{"compound": "Ta2Rh5Ga", "space_group": "Pbam", "method": "DFT (r2SCAN)", "modulus of the gallium nuclear quadrupole coupling e²Qq/h [MHz]": 17.8, "highest pure quadrupole resonance frequency of gallium [MHz]": 8.95}
{"compound": "Ti2ICl5", "space_group": "Amm2", "method": "r2SCAN+U+rVV10", "modulus of the iodine nuclear quadrupole coupling e²Qq/h [MHz]": 420, "highest pure quadrupole resonance frequency of iodine [MHz]": 115}
{"compound": "BiMnSe2Br", "space_group": "Pnma", "method": "r2SCAN+rVV10", "modulus of the manganese nuclear quadrupole coupling e²Qq/h [MHz]": 19.4, "highest pure quadrupole resonance frequency of manganese [MHz]": 5.63, "electric field gradient V_zz at Br [×10²¹ V/m²]": -13.6, "asymmetry parameter of the electric field gradient at Br": 0.36, "modulus of the bromine nuclear quadrupole coupling e²Qq/h [MHz]": 101, "highest pure quadrupole resonance frequency of bromine [MHz]": 51.8}
{"compound": "RbSbH2Cl8", "space_group": "P-1", "method": "r2SCAN+rVV10", "modulus of the antimony nuclear quadrupole coupling e²Qq/h [MHz]": 29.4, "highest pure quadrupole resonance frequency of antimony [MHz]": 8.15, "electric field gradient V_zz at H [×10²¹ V/m²]": 2.22, "asymmetry parameter of the electric field gradient at H": 0.01, "modulus of the hydrogen nuclear quadrupole coupling e²Qq/h [MHz]": 0.153, "highest pure quadrupole resonance frequency of hydrogen [MHz]": 0.116}
{"compound": "CaMg3Ni", "space_group": "Cmmm", "method": "DFT (r2SCAN)", "modulus of the nickel nuclear quadrupole coupling e²Qq/h [MHz]": 8.99, "highest pure quadrupole resonance frequency of nickel [MHz]": 4.52}
{"compound": "Ba2NiCoN2", "space_group": "Pmmm", "method": "DFT (r2SCAN)", "modulus of the nickel nuclear quadrupole coupling e²Qq/h [MHz]": 4.47, "highest pure quadrupole resonance frequency of nickel [MHz]": 2.54, "electric field gradient V_zz at Co [×10²¹ V/m²]": -4.20, "asymmetry parameter of the electric field gradient at Co": 0.02, "modulus of the cobalt nuclear quadrupole coupling e²Qq/h [MHz]": 42.6, "highest pure quadrupole resonance frequency of cobalt [MHz]": 9.14}
{"compound": "BiMnSbO6", "space_group": "P-31c", "method": "r2SCAN+U", "modulus of the manganese nuclear quadrupole coupling e²Qq/h [MHz]": 2.80, "highest pure quadrupole resonance frequency of manganese [MHz]": 0.840, "electric field gradient V_zz at Sb [×10²¹ V/m²]": 5.25, "asymmetry parameter of the electric field gradient at Sb": 0.01, "modulus of the antimony nuclear quadrupole coupling e²Qq/h [MHz]": 68.9, "highest pure quadrupole resonance frequency of antimony [MHz]": 20.7}
{"compound": "CeVO4", "space_group": "I41/amd", "method": "r2SCAN+U", "modulus of the oxygen nuclear quadrupole coupling e²Qq/h [MHz]": 1.22, "highest pure quadrupole resonance frequency of oxygen [MHz]": 0.348}
{"compound": "MgAlSi", "space_group": "Pnma", "method": "DFT (r2SCAN)", "modulus of the aluminum nuclear quadrupole coupling e²Qq/h [MHz]": 1.27, "highest pure quadrupole resonance frequency of aluminum [MHz]": 0.372, "electric field gradient V_zz at Si [×10²¹ V/m²]": 1.19, "asymmetry parameter of the electric field gradient at Si": 0.70}
{"compound": "La2Ni4AsP3", "space_group": "P-4m2", "method": "DFT (r2SCAN)", "modulus of the arsenic nuclear quadrupole coupling e²Qq/h [MHz]": 105, "highest pure quadrupole resonance frequency of arsenic [MHz]": 52.7}
{"compound": "KCu4MgV3O13", "space_group": "P21/m", "method": "r2SCAN+U", "modulus of the magnesium nuclear quadrupole coupling e²Qq/h [MHz]": 6.21, "highest pure quadrupole resonance frequency of magnesium [MHz]": 1.69}
{"compound": "CaMgHgCl6", "space_group": "P-31c", "method": "r2SCAN+rVV10", "modulus of the magnesium nuclear quadrupole coupling e²Qq/h [MHz]": 0.174, "highest pure quadrupole resonance frequency of magnesium [MHz]": 0.052, "electric field gradient V_zz at Cl [×10²¹ V/m²]": -8.79, "asymmetry parameter of the electric field gradient at Cl": 0.55, "modulus of the chlorine nuclear quadrupole coupling e²Qq/h [MHz]": 17.4, "highest pure quadrupole resonance frequency of chlorine [MHz]": 9.12}
{"compound": "Co3MnO8", "space_group": "P6_3mc", "method": "r2SCAN+U", "modulus of the manganese nuclear quadrupole coupling e²Qq/h [MHz]": 10.8, "highest pure quadrupole resonance frequency of manganese [MHz]": 3.24}
{"compound": "NaUI4Cl2", "space_group": "C2", "method": "r2SCAN+U", "modulus of the chlorine nuclear quadrupole coupling e²Qq/h [MHz]": 12.4, "highest pure quadrupole resonance frequency of chlorine [MHz]": 6.21}
{"compound": "TiTaSi2Sb2", "space_group": "P4mm", "method": "DFT (r2SCAN)", "modulus of the tantalum nuclear quadrupole coupling e²Qq/h [MHz]": 1071, "highest pure quadrupole resonance frequency of tantalum [MHz]": 230, "electric field gradient V_zz at Si [×10²¹ V/m²]": -4.76, "asymmetry parameter of the electric field gradient at Si": 0.04}
{"compound": "Ti3BiN", "space_group": "Cmcm", "method": "DFT (r2SCAN)", "modulus of the nitrogen nuclear quadrupole coupling e²Qq/h [MHz]": 0.641, "highest pure quadrupole resonance frequency of nitrogen [MHz]": 0.496}